{"formula": "C14H4S12", "sg": "P-1", "xc": "evGW@r²SCAN", "calculated E_gap [eV]": 3.15}
{"formula": "Ta₂VPt", "sg": "Ama2", "xc": "r²SCAN", "principal component of the electric field gradient at the vanadium site [×10²¹ V/m²]": -1.31, "magnitude of e²qQ/h at the V site [MHz]": 1.65, "highest pure quadrupole resonance frequency of vanadium [MHz]": 0.354}
{"formula": "RbSrAlF₆", "sg": "Imma", "xc": "r²SCAN", "formation energy per atom [eV atom⁻¹]": -3.83}
{"formula": "wadeite-type Rb₂SnSi₃O₉", "xc": "r²SCAN", "number of electrons in occupied 4p states per Rb atom": 6.0, "barycentre of the filled part of the Rb 4p band referenced to the valence band edge Ev [eV]": -8.62, "number of electrons in occupied 5s states per Sn atom": 0.6, "barycentre of the filled part of the Sn 5s band referenced to the valence band edge Ev [eV]": -7.11, "number of electrons in occupied 5p states per Sn atom": 0.9, "barycentre of the filled part of the Sn 5p band referenced to the valence band edge Ev [eV]": -4.43}
{"formula": "Mg₃Pd₃Ga₈", "sg": "Immm", "xc": "r²SCAN", "average Bader volume of Mg [Å^3]": 7.1, "average Bader volume of Pd [Å^3]": 22.5, "average Bader volume of Ga [Å^3]": 19.6}
{"formula": "K₄GaBr₅", "sg": "I4", "xc": "GGA-PBEsol", "remark": "without LO-TO splitting", "maximum zone-center phonon frequency (no LO-TO splitting) [cm⁻¹]": 127}
{"formula": "C23H25NO4", "sg": "P-1", "case": "at 2 GPa", "xc": "HSE06+D3", "calculated E_gap [eV]": 2.64}
{"formula": "Pt₂FeAl", "sg": "P4/mmm", "xc": "r²SCAN", "Pt–Al nearest-neighbor distance [angstrom]": 2.62, "Pt–Fe nearest-neighbor distance [angstrom]": 2.73}
{"formula": "Ag₃SbS₄", "sg": "Pmn2₁", "case": "n-type conduction", "xc": "HSE06+SOC", "thermopower S with 1e+18 carriers/cm³ at 900 K [μV K⁻¹]": -429, "thermopower S with 1e+19 carriers/cm³ at 900 K [μV K⁻¹]": -239, "thermopower S with 1e+20 carriers/cm³ at 900 K [μV K⁻¹]": -93}
{"formula": "MgMnF₄", "sg": "P2₁/c", "case": "O dopant on a F site (next to 1 Mg and 2 Mn), site fraction 1/24", "xc": "DD-r²SCANH", "calculated widest DOS gap near the Fermi level EF [eV]": 6.324, "calculated energy of the lowest unoccupied state relative to the highest occupied state [eV]": 6.324, "cell spin magnetic moment [Bohr magnetons]": 1, "maximum local spin moment [Bohr magnetons]": 4.500}
{"formula": "SrLuSi₄N₇", "sg": "P6₃mc", "xc": "r²SCAN", "me* [m₀]": 0.51}
{"formula": "WSi₂(001) [I4/mmm]/YSi₂(001) [I4₁/amd] interface", "xc": "r²SCAN+rVV10", "interfacial work of separation [J/m2]": 2.58, "minimum interfacial distance [angstrom]": 2.28, "contact potential difference V_CPD [eV]": 0.12}
{"formula": "amorphous Si₂₀.₄B₁₁.₆Ba₈O₄₇.₄N₁₂.₆", "xc": "r²SCAN+rVV10", "remark": "a learned potential made the glass", "bond length averaged over all bonds [angstrom]": 2.011, "per-atom formation energy [eV atom⁻¹]": -2.517}
{"formula": "Rb₂Sb₃", "sg": "Fmmm", "xc": "r²SCAN+rVV10", "mean atomic volume [Å^3/atom]": 41.5}
{"formula": "Ti₃CrGa₂C₂", "sg": "P3m1", "xc": "r²SCAN", "rigidity modulus [GPa]": 117, "Young's modulus [GPa]": 277, "Poisson's ratio σ": 0.18, "D_calc [g/cm^3]": 5.71, "inverse volume compressibility [GPa]": 145, "universal anisotropic index": 0.01}
{"formula": "K5(AsO4)F2", "sg": "Amm2", "xc": "r²SCAN shifted to the HSE06 gap", "photon energy hν at the 1 per micron onset of direct absorption [eV]": 6.07, "calculated offset of the absorption onset above the band gap [eV]": 0.69, "photon energy hν at the 10 per micron onset of direct absorption [eV]": 6.72, "α_dir(589 nm) [per μm]": 0.00, "maximum theoretical PV efficiency for a 0.5-micrometer-thick absorber (direct absorption only) [%]": 0.0}